orthorhombic Y4Rh3Ga (Pmm2, No. 25) by DFT-r2SCAN -> states at the Fermi level per eV per atom of its element (Y 4d) 0.64, states at the Fermi level per eV per atom of its element (Rh 4d) 0.31, states at the Fermi level per eV per atom of its element (Ga 4s) 0.029, states at the Fermi level per eV per atom of its element (Ga 4p) 0.91
orthorhombic CaZr2IrO8 (Cmmm, No. 65) by DFT-r2SCAN -> field gradient Vzz (Ca) 4.95 ×10²¹ V/m², field gradient's asymmetry (Ca) 0.98, quadrupole coupling size (Ca) 4.89 MHz, highest NQR line (Ca) 0.938 MHz, field gradient Vzz (Zr) 6.20 ×10²¹ V/m², field gradient's asymmetry (Zr) 0.47
Sr2Pd6SnP (R-3m) by DFT-r2SCAN -> interband ε2 (3 eV) 8.6, interband ε2 (5 eV) 3.9
cubic Ba2SrNa (F-43m, No. 216) by DFT-r2SCAN -> calculated band gap 0.0 eV
triclinic lanthanum disilicate (P1, No. 1), conduction electrons by r²SCAN with spin–orbit coupling (remark: The electrons are so heavy that they may hop rather than move in bands, which the calculation assumes) -> Seebeck coefficient at 600 K (doping 1e+18 per cm³) -764 μV/K, Seebeck coefficient at 600 K (doping 1e+19 per cm³) -566 μV/K, Seebeck coefficient at 600 K (doping 1e+20 per cm³) -367 μV/K, Seebeck coefficient at 600 K (doping 1e+21 per cm³) -166 μV/K
film of tetragonal ZrSiSe(001) on orthorhombic Sc2S3(001) by r²SCAN+rVV10 -> shortest distance across 3.16 Å, interface dipole -0.15 eV
Hf3Ti2Ir3 (P63/mcm) by DFT-r2SCAN -> states at Fermi level with spin-orbit coupling 0.96 per eV per atom, cohesive energy with spin-orbit coupling 6.73 eV/atom
trigonal Mg3Y3Cu2Ga (P31m, No. 157), neutral antisite Ga on the Mg sublattice, 27 atoms per supercell by DFT (LDA) -> density of states within about 0.4 eV of the Fermi level 0.705 states/eV per atom
tetragonal Ca2InSi2 (P4/mbm, No. 127) by DFT-r2SCAN -> absorption of a small sphere in water (400 to 700 nm) 15 μm²/μm³, absorption of a small sphere in water (700 to 1350 nm) 6.7 μm²/μm³
monoclinic MgPd3B (Cm, No. 8) by DFT-r2SCAN -> states at the Fermi level 0.21 per eV per atom
orthorhombic (NH4)2CrF5 (Pnma, No. 62) by r²SCAN+U+rVV10 -> energy above hull 0.0 meV/atom, density 2.41 g/cm³
orthorhombic gallium sesquisulfide (Imm2, No. 44), Si-on-Ga substitution, under the most favorable growth conditions for the defect by r²SCAN with HSE06 band edges -> formation energy with Fermi level at valence band top (charge +1) -0.45 eV, formation energy with Fermi level at valence band top (charge -1) 3.80 eV